CoNi2CuN (P4/mmm, #123) by r²SCAN (remark: metallic, and in good metals electrons carry most of the heat) -> bulk-to-shear modulus ratio 2.69, longitudinal sound velocity 6.24 km/s, transverse sound velocity 3.11 km/s, Debye sound velocity v_D 3.49 km/s, θ_D 479 K, κ_min 1.5 W/mK
Zr6IrGa2 (P-62m) by r²SCAN (remark: metallic, and in good metals electrons carry most of the heat) -> bulk-to-shear modulus ratio 2.15, longitudinal sound velocity 4.88 km/s, transverse sound velocity 2.61 km/s, Debye sound velocity v_D 2.92 km/s, θ_D 318 K, κ_min 0.75 W/mK
BaGaAl (P-6m2, #187) by r²SCAN (remark: metallic, and in good metals electrons carry most of the heat) -> bulk-to-shear modulus ratio 1.42, longitudinal sound velocity 4.23 km/s, transverse sound velocity 2.55 km/s, Debye sound velocity v_D 2.82 km/s, θ_D 270 K, κ_min 0.54 W/mK
LuYSi2O7 (C2, #5) by r²SCAN -> bulk-to-shear modulus ratio 2.31, longitudinal sound velocity 6.87 km/s, transverse sound velocity 3.60 km/s, Debye sound velocity v_D 4.03 km/s, θ_D 513 K, κ_min 1.4 W/mK
C6H14O2S2 (P-1, #2) by r²SCAN+rVV10 -> bulk-to-shear modulus ratio 2.15, longitudinal sound velocity 3.88 km/s, transverse sound velocity 2.08 km/s, Debye sound velocity v_D 2.32 km/s, θ_D 334 K, κ_min 1.0 W/mK
HfPd4Pt4 (I4/mmm) by r²SCAN (remark: metallic, and in good metals electrons carry most of the heat) -> bulk-to-shear modulus ratio 3.12, longitudinal sound velocity 4.34 km/s, transverse sound velocity 2.06 km/s, Debye sound velocity v_D 2.31 km/s, θ_D 276 K, κ_min 0.76 W/mK
MnV2O4 (I41/a) by r²SCAN+U -> bulk-to-shear modulus ratio 2.96, longitudinal sound velocity 7.33 km/s, transverse sound velocity 3.54 km/s, Debye sound velocity v_D 3.98 km/s, θ_D 531 K, κ_min 1.6 W/mK
Cs5SiP3 (Pnma, #62) by r²SCAN+rVV10 -> bulk-to-shear modulus ratio 2.21, longitudinal sound velocity 2.74 km/s, transverse sound velocity 1.45 km/s, Debye sound velocity v_D 1.62 km/s, θ_D 147 K, κ_min 0.29 W/mK
Sc2Rh4ZnIn (P4/mmm, #123) by r²SCAN (remark: metallic, and in good metals electrons carry most of the heat) -> bulk-to-shear modulus ratio 2.23, longitudinal sound velocity 5.41 km/s, transverse sound velocity 2.87 km/s, Debye sound velocity v_D 3.21 km/s, θ_D 382 K, κ_min 0.99 W/mK
CuHg2BSe4 (I-4, #82) by r²SCAN -> bulk-to-shear modulus ratio 2.71, longitudinal sound velocity 3.69 km/s, transverse sound velocity 1.83 km/s, Debye sound velocity v_D 2.06 km/s, θ_D 217 K, κ_min 0.51 W/mK
TiAl3C3 (P63/mmc, #194) by r²SCAN (remark: metallic, and in good metals electrons carry most of the heat) -> bulk-to-shear modulus ratio 1.32, longitudinal sound velocity 10.4 km/s, transverse sound velocity 6.39 km/s, Debye sound velocity v_D 7.05 km/s, θ_D 946 K, κ_min 2.6 W/mK
C5H4CdN10 (P-1, #2) by r²SCAN+rVV10 -> bulk-to-shear modulus ratio 2.32, longitudinal sound velocity 3.23 km/s, transverse sound velocity 1.69 km/s, Debye sound velocity v_D 1.89 km/s, θ_D 252 K, κ_min 0.74 W/mK